According to r²SCAN+rVV10, AgScTe2 in P2/m has a band-gap shift per unit pressure of -67.1 meV/GPa, a calculated band-gap deformation potential dE_g/d ln V of 3.05 eV, a calculated logarithmic volume derivative of the minimum direct bandgap of 1.95 eV and a bulk modulus −V(∂P/∂V) of 45.5 GPa.
According to r2SCAN, HgMgSi₂As₄ in I-4 has a formation energy relative to the convex hull of 17 meV per atom, a cohesive energy of the solid of 3.11 eV/atom, a mass density of 5.09 g/cc and an E_form (SOC) of -0.244 eV/atom.
At the HSE06 level, platinum at an interstitial site in melt-quenched amorphous hafnium-silicon-oxygen (16.7 at.% Hf, 16.7 at.% Si and 66.7 at.% O) (site-to-site average) (remark: this method missed its lab check; a learned potential made the glass) shows a vertical CTL (+3 → +2) vs. VBM of 1.62 eV, a vertical trap depth below the conduction band edge for q = +3 → +2 of 4.32 eV, a vertical CTL (+2 → +1) vs. VBM of 4.34 eV, a vertical trap depth below the conduction band edge for q = +2 → +1 of 1.60 eV, a vertical CTL (+1 → +2) vs. VBM of 0.20 eV and a vertical trap depth below the conduction band edge for q = +1 → +2 of 5.74 eV.
According to HSE06, K4SiSeS3 in P-43n has a calculated direct band gap of 4.12 eV and a calculated band gap including spin-orbit coupling of 4.04 eV.
At the PBEsol level, CuCo₄Ti in F-43m shows an atomic volume of 11.5 Å³ per atom.
At the r2SCAN level, HfScSi₂(110) surface in P2₁/m shows a workfunction of 3.71 eV.
At the PBEsol level, NiPtFe₃Cu in Pm shows a D(E) averaged from about 0.2 eV below to about 0.2 eV above EF of 0.886 states/eV per atom, a spin polarization around the Fermi energy of -54.40 % and a maximum atom-resolved spin moment of 2.606 μ_B.
According to PBEsol, IrTi₅ in P4/mmm has an elastic stiffness coefficient c33 of 162.5 GPa, an elastic stiffness coefficient c44 of 85.01 GPa, an orientationally averaged unscreened plasma frequency of 4.390 eV, a basal-plane Drude plasma energy ħω_p of 5.065 eV, a c-axis unscreened plasma energy of 2.551 eV and a ρ0λ averaged over transport directions of 8.296 10⁻¹⁶ Ω m².